Simulation summary

r2SCAN+rVV10 gives CsAg3ZrSe4 [P-43m] a field gradient Vzz (Cs) of 0.00 ×10²¹ V/m², a field gradient Vzz (Ag) of -3.89 ×10²¹ V/m², a field gradient's asymmetry (Ag) of 0.00, a field gradient Vzz (Zr) of 0.00 ×10²¹ V/m², a field gradient Vzz (Se) of -14.0 ×10²¹ V/m² and a field gradient's asymmetry (Se) of 0.00. DFT-r2SCAN gives ThCoGa4 [Cmcm] a field gradient Vzz (Th) of 20.1 ×10²¹ V/m², a field gradient's asymmetry (Th) of 0.38, a quadrupole coupling size (Th) of 1508 MHz, a highest NQR line (Th) of 440 MHz, a field gradient Vzz (Co) of -2.46 ×10²¹ V/m² and a field gradient's asymmetry (Co) of 0.18. DFT-r2SCAN predicts that hexagonal ZrMn6Ge5Sb [P-6m2] has a field gradient Vzz (Zr) of -1.75 ×10²¹ V/m², a field gradient's asymmetry (Zr) of 0.00, a quadrupole coupling size (Zr) of 7.46 MHz, a highest NQR line (Zr) of 2.24 MHz, a field gradient Vzz (Mn) of -4.23 ×10²¹ V/m² and a field gradient's asymmetry (Mn) of 0.21. DFT-r2SCAN predicts that orthorhombic MgIrAuZn [Pmmm] has a field gradient Vzz (Mg) of 1.50 ×10²¹ V/m², a field gradient's asymmetry (Mg) of 0.13, a quadrupole coupling size (Mg) of 7.20 MHz, a highest NQR line (Mg) of 2.15 MHz, a field gradient Vzz (Zn) of 4.63 ×10²¹ V/m² and a field gradient's asymmetry (Zn) of 0.37. DFT-r2SCAN gives cubic Mo4Fe2N [Fd-3m] a field gradient Vzz (N) of 0.17 ×10²¹ V/m², a field gradient's asymmetry (N) of 0.00, a quadrupole coupling size (N) of 0.085 MHz and a highest NQR line (N) of 0.064 MHz. DFT-r2SCAN gives tetragonal Ti4Ni15Pd [P4/mmm] a field gradient Vzz (Pd) of -1.73 ×10²¹ V/m², a field gradient's asymmetry (Pd) of 0.00, a quadrupole coupling size (Pd) of 27.6 MHz and a highest NQR line (Pd) of 8.27 MHz. DFT-r2SCAN gives tetragonal SrScHfPt2 [I-4m2] a field gradient Vzz (Sr) of 4.75 ×10²¹ V/m², a field gradient's asymmetry (Sr) of 0.00, a quadrupole coupling size (Sr) of 35.0 MHz, a highest NQR line (Sr) of 5.84 MHz, a field gradient Vzz (Sc) of 3.86 ×10²¹ V/m² and a field gradient's asymmetry (Sc) of 0.00. r2SCAN+rVV10 gives monoclinic TlZnGaBr4 [P21/m] a field gradient Vzz (Tl) of -5.41 ×10²¹ V/m², a field gradient's asymmetry (Tl) of 0.07, a field gradient Vzz (Zn) of -0.48 ×10²¹ V/m², a field gradient's asymmetry (Zn) of 0.50, a quadrupole coupling size (Zn) of 1.41 MHz and a highest NQR line (Zn) of 0.405 MHz. r2SCAN+rVV10 gives monoclinic RbCrP2Se7 [C2] a field gradient Vzz (Rb) of 3.57 ×10²¹ V/m², a field gradient's asymmetry (Rb) of 0.69, a quadrupole coupling size (Rb) of 11.5 MHz, a highest NQR line (Rb) of 6.20 MHz, a field gradient Vzz (Cr) of -0.56 ×10²¹ V/m² and a field gradient's asymmetry (Cr) of 0.24. DFT-r2SCAN gives 6H-perovskite Ba3TmRu2O9 a field gradient Vzz (Ru) of -9.43 ×10²¹ V/m², a field gradient's asymmetry (Ru) of 0.00, a quadrupole coupling size (Ru) of 105 MHz and a highest NQR line (Ru) of 31.5 MHz. DFT-r2SCAN gives rhombohedral Mg2Pt3In2 [R-3m] a field gradient Vzz (Mg) of -1.73 ×10²¹ V/m², a field gradient's asymmetry (Mg) of 0.00, a quadrupole coupling size (Mg) of 8.32 MHz, a highest NQR line (Mg) of 2.49 MHz, a field gradient Vzz (In) of 13.3 ×10²¹ V/m² and a field gradient's asymmetry (In) of 0.00. r2SCAN+U gives Na3Cr(AsO4)(CO3) [P21/m] a field gradient Vzz (Cr) of -3.73 ×10²¹ V/m², a field gradient's asymmetry (Cr) of 0.34, a quadrupole coupling size (Cr) of 13.5 MHz, a highest NQR line (Cr) of 6.89 MHz, a field gradient Vzz (C) of 3.03 ×10²¹ V/m² and a field gradient's asymmetry (C) of 0.17.